First-principles data

1. Al2Eu2CaGe4 (C2/m): r2SCAN meta-GGA unit cell volume 409.3 Å³, number of atoms in the cell 18
2. C7H5AtO2 (P2_1): rVV10 unit cell volume (30 atoms) 360.8 Å³
3. CsLaMgTe3 (Cmcm): HSE06 hybrid DFT unit cell volume 997.0 Å³, number of formula units Z 4, volume per atom 41.54 Å³
4. bismuth oxyselenide (I4/mmm): DFT-LDA unit cell volume 177.6 Å³, number of atoms in the cell 10
5. LuSF (P4/nmm): GAM unit cell volume 97.02 Å³, number of formula units Z 2
6. AuCu3Ge4 (P2/m): PET-OMAD-S (machine-learned potential) unit cell volume (8 atoms) 128.4 Å³, volume per atom 16.04 Å³
7. Y13Co4Ni2 (Immm): r2SCAN meta-GGA unit cell volume 967.9 Å³, number of atoms in the cell 38
8. TiCo (Pm-3m): GGA-PBEsol unit cell volume (2 atoms) 25.24 Å³
9. NiPdScCd (P4/nmm): r2SCAN meta-GGA unit cell volume 130.9 Å³, number of formula units Z 2
10. C5H4N2O3S2 (P-1): PET-MAD-S 1.6+D3(BJ) (machine-learned potential) unit cell volume 347.7 Å³, number of formula units Z 2
11. TlPd2Fe6LaSb24 (R-3): r2SCAN meta-GGA unit cell volume (hexagonal axes) 2348 Å³, number of atoms in the cell 102, volume per atom 23.02 Å³
12. Rh3B2Bi (P-6m2): r2SCAN+rVV10 unit cell volume 80.94 Å³, number of formula units Z 1, volume per atom 13.49 Å³
13. MoBa2O4 (I4/mmm): r2SCAN meta-GGA unit cell volume 219.7 Å³, number of formula units Z 2, volume per atom 15.69 Å³
14. ZnKAs (P-6m2): HSEsol unit cell volume 77.91 Å³, number of formula units Z 1
15. Bi2TiHf3P2 (P3m1): r2SCAN meta-GGA unit cell volume 165.2 Å³, number of atoms in the cell 8
16. SnGaMn6C2 (P4/mmm): r2SCAN meta-GGA unit cell volume 133.5 Å³, number of atoms in the cell 10, volume per atom 13.35 Å³